Simulation summary

| formula | symmetry | system | method | result |
|---|---|---|---|---|
| WCoP | Pnma | (2 1 0) facet, outermost layer P, subsurface W | r2SCAN | directionally averaged tensile surface stress 3.8 N/m |
| MgZnTe2 | P3m1 | - | r²SCAN + spin-orbit coupling | Seebeck coefficient S (undoped, DOS scattering, 900 K) -900 μV/K |
| V4Mo2Cr3 | P-3m1 | - | r2SCAN | Vzz at the Mo nucleus -3.57 ×10²¹ V/m²; Mo quadrupolar asymmetry parameter ηQ 0.00; Mo quadrupolar coupling magnitude 1.90 MHz; Mo NQR frequency ν_NQR (highest line) 0.570 MHz |
| BeGaAlSe₄ | I4̄ | at 300 K | r2SCAN | phonon frequency below which 50% of the heat is carried for a grain size of 100 nm 65 cm^-1; phonon frequency below which 90% of the heat is carried for a grain size of 100 nm 127 cm^-1 |